tetragonal Au4VHf(110) surface (P4/mmm) (9.8 Å thick film) was studied in GGA-PBEsol, where its surface energy equals 1.30 J/m^2.

Within r2SCAN meta-GGA, the (0001) surface of ScAl2CON (R-3m) (remark: may be polar) is found to have a surface energy of 2.35 J/m^2.

double perovskite NbInCa2O6(10-1) surface (O termination above O, O and Ca) was studied in r2SCAN meta-GGA, where its surface energy equals 1.28 J/m^2.

Within r²SCAN+U, the (10-10) surface of Na2UF6 (P-3) (ending in half a plane of Na over 2 F) is found to have a surface energy of 0.50 J/m^2.

tetragonal Au2VNb2(001) surface (I4/mmm) (22.8 Å thick film) was studied in r²SCAN+SOC, where its surface energy equals 1.59 J/m^2.

hexagonal Zr2YB6(11-21) surface (P6/mmm) was studied in r2SCAN meta-GGA, where its surface energy equals 2.54 J/m^2.

Within r2SCAN meta-GGA, monoclinic MoGdO5(102) surface (P2_1/c) (remark: perhaps lowered by a distortion) is found to have a surface energy of 0.54 J/m^2.

Within r2SCAN meta-GGA, orthorhombic In3Ir(100) surface (Pnma) (In termination above Ir) is found to have a surface energy of 0.94 J/m^2.

trigonal AlMn8NbHf2(10-13) surface (P3m1) was studied in r2SCAN meta-GGA, where its surface energy equals 2.14 J/m^2.

monoclinic ReSrBa2O6(010) surface (C2/m) (11.9 Å thick film) was studied in GGA-PBEsol, where its surface energy equals 0.84 J/m^2.

Within r2SCAN meta-GGA, the (103) surface of TaMn3Pd12 (I4/mmm) is found to have a surface energy of 1.63 J/m^2.

tetragonal Ge2AsO6(210) surface (P4_2/mnm) was studied in r2SCAN meta-GGA (remark: perhaps lowered by a distortion), where its surface energy equals 0.44 J/m^2.

Within r²SCAN+U, the (001) surface of Cs2La2Ti3O10 (I4/mmm) is found to have a surface energy of 0.07 J/m^2.

The (001) surface of YB2C2 (Pbam) was studied in r2SCAN meta-GGA, where its surface energy equals 1.84 J/m^2.

tetragonal ZrMgSc2(101) surface (P4/mmm) (a half-occupied layer of Zr termination above Sc) was studied in r2SCAN meta-GGA, where its surface energy equals 1.35 J/m^2.

tetragonal Al4InN5(100) surface (I-4) (3.5 Å thick film) was studied in HISS (remark: doubtful: it includes the strain energy of another functional's geometry), where its surface energy equals 3.55 J/m^2.

tetragonal Ti4ScN5(001) surface (I4/m) was studied in r2SCAN meta-GGA, where its surface energy equals 1.44 J/m^2.

epsilon-SnCu3(100) surface (Pmmn) was studied in r2SCAN meta-GGA, where its surface energy equals 1.00 J/m^2.

Within PET-OMAD-S (machine-learned potential), orthorhombic CuSc3(010) surface (Immm) (4.8 Å thick film) is found to have a surface energy of 1.05 J/m^2.

Within HSE06 hybrid DFT, the (110) surface of Co4PdAl5 (P4/mmm) (7.9 Å film) (remark: doubtful: it includes the strain energy of another functional's geometry) is found to have a surface energy of 2.36 J/m^2.

orthorhombic ZnSrOTe(100) surface (Cmc2_1) (10.6 Å thick film) was studied in MACE-MPA-0+D3(BJ) (machine-learned potential), where its surface energy equals 0.70 J/m^2.

Within r²SCAN+rVV10, the (101) surface of TlCdBr3 (Pnma) (ending in Tl over Br, Tl, Br, Br and Cd) is found to have a surface energy of 0.35 J/m^2.

tetragonal CuPt2Ti(110) surface (P4/mmm) (4.6 Å thick film) was studied in optB88-vdW (remark: doubtful: it includes the strain energy of another functional's geometry), where its surface energy equals 1.59 J/m^2.

tetragonal AlRe2Mg(001) surface (P4mm) was studied in GGA-PBEsol, where its surface energy equals 1.14 J/m^2.

Within GGA-PBEsol, the (001) surface of Ca2AgN (Cmcm) (4.9 Å film) is found to have a surface energy of 0.67 J/m^2.

hexagonal Zr4HgN3(0001) surface (P6_3/mmc) was studied in r2SCAN meta-GGA, where its surface energy equals 1.64 J/m^2.

rhombohedral AgYS2(0001) surface (R3m) was studied in r2SCAN meta-GGA, where its surface energy equals 0.53 J/m^2.

Within GGA-PBEsol, the (100) surface of BaZn2Al5 (Immm) (8.5 Å film) is found to have a surface energy of 0.79 J/m^2.

tetragonal Ga2BeTe4(103) surface (I-4) was studied in r2SCAN meta-GGA, where its surface energy equals 0.42 J/m^2.

Within r2SCAN meta-GGA, orthorhombic Co2YSi(100) surface (Cmcm) (Co2YSi termination above Co2YSi) is found to have a surface energy of 1.90 J/m^2.

trigonal Al2CuRu3(10-10) surface (P-3m1) (14.5 Å thick film) was studied in BEEF-vdW (remark: doubtful: it includes the strain energy of another functional's geometry), where its surface energy equals 2.32 J/m^2.

The (332) surface of Co2B (I4/mcm) was studied in r2SCAN meta-GGA, where its surface energy equals 2.77 J/m^2.